Simulation summary

| compound | symmetry | functional | result |
|---|---|---|---|
| trigonal Al₂Au₂MgBa | P3̄m1, #164 | r²SCAN | states at the Fermi level per eV per atom of its element (Ba 5d) 0.53; states at the Fermi level per eV per atom of its element (Au 5d) 0.066; states at the Fermi level per eV per atom of its element (Al 3p) 0.52 |
| orthorhombic Cr₄Nb₂Si₅ | Ibam, #72 | r²SCAN | states at the Fermi level per eV per atom of its element (Nb 4d) 0.75; states at the Fermi level per eV per atom of its element (Cr 3d) 0.91; states at the Fermi level per eV per atom of its element (Si 3p) 0.077 |
| monoclinic Sn₂PtNiLa | P2₁/m, #11 | r²SCAN | states at the Fermi level per eV per atom of its element (La 5d) 0.72; states at the Fermi level per eV per atom of its element (La 4f) 0.097; states at the Fermi level per eV per atom of its element (Ni 3d) 0.60; states at the Fermi level per eV per atom of its element (Pt 5d) 0.22; states at the Fermi level per eV per atom of its element (Sn 5s) 0.045; states at the Fermi level per eV per atom of its element (Sn 5p) 0.39 |
| tetragonal TiZr₂HfN | P4/mmm, #123 | r²SCAN | states at the Fermi level per eV per atom of its element (Hf 5d) 0.40; states at the Fermi level per eV per atom of its element (Zr 4d) 0.43; states at the Fermi level per eV per atom of its element (Ti 3d) 1.02; states at the Fermi level per eV per atom of its element (N 2p) 0.026 |
| orthorhombic CoLaGe₂ | Cmcm, #63 | r²SCAN | states at the Fermi level per eV per atom of its element (La 5d) 0.29; states at the Fermi level per eV per atom of its element (La 4f) 0.054; states at the Fermi level per eV per atom of its element (Co 3d) 0.57; states at the Fermi level per eV per atom of its element (Ge 4s) 0.023; states at the Fermi level per eV per atom of its element (Ge 4p) 0.16 |
| Ho2Sb5 | P21/m | r²SCAN+rVV10 | states at the Fermi level per eV per atom of its element (Ho 5d) 0.17; states at the Fermi level per eV per atom of its element (Sb 5s) 0.029; states at the Fermi level per eV per atom of its element (Sb 5p) 0.23 |
| tetragonal ZnRuBa₂N | P4/mmm, #123 | r²SCAN+rVV10 | states at the Fermi level per eV per atom of its element (Ba 5d) 0.60; states at the Fermi level per eV per atom of its element (Ru 4d) 0.60; states at the Fermi level per eV per atom of its element (Zn 3d) 0.005; states at the Fermi level per eV per atom of its element (N 2p) 0.16 |
| tetragonal InZrHfSc | P4/nmm, #129 | r²SCAN | states at the Fermi level per eV per atom of its element (Sc 3d) 1.07; states at the Fermi level per eV per atom of its element (Hf 5d) 0.87; states at the Fermi level per eV per atom of its element (Zr 4d) 0.89; states at the Fermi level per eV per atom of its element (In 5s) 0.028; states at the Fermi level per eV per atom of its element (In 5p) 0.31 |
| monoclinic Rh₂NiSe₄ | C2/m, #12 | r²SCAN | states at the Fermi level per eV per atom of its element (Ni 3d) 0.47; states at the Fermi level per eV per atom of its element (Rh 4d) 0.29; states at the Fermi level per eV per atom of its element (Se 4p) 0.26 |
| cubic CuMnHf₂ | Fm3̄m, #225 | r²SCAN | states at the Fermi level per eV per atom of its element (Hf 5d) 0.59; states at the Fermi level per eV per atom of its element (Mn 3d) 0.66; states at the Fermi level per eV per atom of its element (Cu 3d) 0.19 |
| tetragonal GaMg₄Sr₅ | P4/mmm, #123 | r²SCAN | states at the Fermi level per eV per atom of its element (Sr 4d) 0.90; states at the Fermi level per eV per atom of its element (Ga 4s) 0.024; states at the Fermi level per eV per atom of its element (Ga 4p) 0.84 |
| tetragonal Pd₂NbHf₃ | P4/mmm, #123 | r²SCAN | states at the Fermi level per eV per atom of its element (Hf 5d) 1.00; states at the Fermi level per eV per atom of its element (Nb 4d) 1.38; states at the Fermi level per eV per atom of its element (Pd 4d) 0.34 |